Calculated properties

According to r2SCAN, Ga2Au5Ca2 [P4/mmm, #123] has a mean atoms-in-molecules (AIM) basin volume for Ca of 13.3 Å^3, a mean atoms-in-molecules (AIM) basin volume for Au of 24.1 Å^3 and a mean atoms-in-molecules (AIM) basin volume for Ga of 16.7 Å^3. At the PBEsol+DMFT level, Pt7Cr [Fm-3m, #225] shows a largest lasting magnetic moment of any d shell in the paramagnetic regime of 3.935 Bohr magnetons and an instantaneous d-shell moment (maximum over sites) of 4.087 Bohr magnetons. At the r2SCAN level, the SnNbTa14(001) surface [Cmmm, #65] shows a specific surface energy of 2.2 J/m^2. At the AM05 level, V3W5 [Cmmm, #65] shows a computed bandgap of 0.0 eV. At the r²SCAN+U level, Li2Mn2S3O12 [C2/c, #15] shows an average Li Bader charge of 0.92 e, an average Mn Bader charge of 1.65 e, an average S Bader charge of 4.11 e and an average O Bader charge of -1.46 e. According to r²SCAN+rVV10, Sn2AgSbSe4 [P2/m, #10] has an electronic density of states at the Fermi level N(EF) of 0.13 per eV per atom. According to r²SCAN+rVV10, trigonal zirconium disulfide (0001)/hexagonal YCuO2(11-20) has a W_sep of 0.663 J/m^2, a closest atomic contact across the interface of 2.47 angstrom and an interface dipole barrier of 1.35 eV. At the r2SCAN level, CaO3 [Aea2] shows a modulus of elasticity in shear of 29 GPa and a modulus of elasticity in tension of 78 GPa.